Calculated properties

When NaBeP (P-6m2) is calculated with GGA-PBEsol, the cell volume V is 51.75 Å³, the number of formula units Z is 1 and the volume per atom is 17.25 Å³.

We ran r²SCAN on MnRuAl₃ (P3m1) and found that its cell volume V (Z = 1) is 80.75 Å³.

We ran PET-OMat-S (machine-learned potential) on Ti2GaN (P63/mmc) and found that its cell volume V (Z = 2) is 105.3 Å³.

We ran GGA-PBE on YO(OH) (yttrium oxyhydroxide) (P-42₁m) and found that its cell volume V is 171.5 Å³, its number of formula units Z is 4 and its volume per atom is 10.72 Å³.

When HfC (hafnium carbide) (Immm) is calculated with PET-OMat-S (machine-learned potential), the cell volume V is 50.09 Å³ and the number of atoms in the cell is 4.

When AgCo(SeO₃)₂ (R3) is calculated with r²SCAN+U, the cell volume V (hexagonal axes, 30 atoms) is 390.0 Å³ and the volume per atom is 13.00 Å³.

We ran revPBE+D3(BJ) on trigonal Se (P3221) and found that its cell volume V (3 atoms) is 69.63 Å³.

When galenobismutite (PbBi₂S₄) is calculated with HSEsol, the cell volume V is 683.5 Å³, the number of atoms in the cell is 28 and the volume per atom is 24.41 Å³.

We ran GGA-PBEsol on C15 LuIr₂ and found that its cell volume V is 409.5 Å³ and its number of atoms in the cell is 24.

We ran r²SCAN+U on Gd₂Ni₂O₅ (Pbam) and found that its cell volume V is 210.1 Å³ and its number of atoms in the cell is 18.

We ran MACE-MPA-0 (machine-learned potential) on Sr₂Ir (Fm-3m) and found that its cell volume V is 392.8 Å³ and its number of formula units Z is 4.

We ran GGA-PBE on alpha-aluminum hydride and found that its cell volume V (hexagonal axes, Z = 6) is 212.6 Å³.

We ran r²SCAN on SrRhHgH (P-6m2) and found that its cell volume V (Z = 1) is 73.84 Å³.

We ran r²SCAN on LuNiGaGe₂ (Cmmm) and found that its cell volume V (Z = 4) is 348.4 Å³.

We ran PET-OMAD-S (machine-learned potential) on B1 barium telluride and found that its cell volume V (Z = 4) is 334.9 Å³ and its volume per atom is 41.87 Å³.

We ran r²SCAN on ScHf₃Ti₂ (P-62m) and found that its cell volume V is 125.6 Å³ and its number of formula units Z is 1.

We ran r²SCAN on Pb₂OsO₆ (P2₁/c) and found that its cell volume V (18 atoms) is 280.3 Å³.

When ordered InP₀.₆As₀.₄ (R3m) is calculated with GGA-PBE, the cell volume V (hexagonal axes) is 830.8 Å³ and the number of atoms in the cell is 30.

We ran r²SCAN on B20 rhodium germanide and found that its cell volume V (8 atoms) is 118.2 Å³.

We ran GGA-PBE on LiMnPO₄ (lithium manganese phosphate) (Fdd2) (remark: not the ground state) and found that its cell volume V (56 atoms) is 616.2 Å³.

When Sr2TeI2 (R-3m) is calculated with LDA, the cell volume V (hexagonal axes) is 581.7 Å³, the number of atoms in the cell is 15 and the volume per atom is 38.78 Å³.

When ordered Si₀.₅Sn₀.₅ (P-6m2) is calculated with GGA-PBEsol, the cell volume V (4 atoms) is 107.5 Å³ and the volume per atom is 26.87 Å³.

We ran r²SCAN on CsRbLiInH6 (P3m1) and found that its cell volume V (10 atoms) is 171.3 Å³ and its volume per atom is 17.13 Å³.

When MgNi₂O₃ (Immm) is calculated with r²SCAN (remark: not the ground state), the cell volume V (Z = 2) is 109.9 Å³.

When FeCo3 (P-6m2) is calculated with HSE (remark: doubtful), the cell volume V (4 atoms) is 48.76 Å³.

We ran rev-vdW-DF2 on wurtzite InAs (P63mc) and found that its cell volume V is 118.6 Å³, its number of formula units Z is 2 and its volume per atom is 29.64 Å³.

When RaAgBiTe₃ (Cmcm) is calculated with r²SCAN+rVV10, the cell volume V is 808.6 Å³ and the number of atoms in the cell is 24.

When Ag₂S (silver sulfide) (P4₃2₁2) is calculated with GGA-PBEsol, the cell volume V (Z = 4) is 230.1 Å³ and the volume per atom is 19.17 Å³.

We ran r²SCAN+D3(BJ) on Ca₂PbCl₆ (P-31m) and found that its cell volume V (Z = 1) is 258.7 Å³.

When CoPt₂Cu₃ (Cmcm) is calculated with HSE (remark: doubtful), the cell volume V is 322.5 Å³ and the number of formula units Z is 4.

We ran r²SCAN on Bi2Sc2AlN5 (R3m) and found that its cell volume V (hexagonal axes, 30 atoms) is 383.7 Å³.

We ran r²SCAN+rVV10 on Li₄MgSi₂ (R-3m) and found that its cell volume V (hexagonal axes) is 306.4 Å³ and its number of atoms in the cell is 21.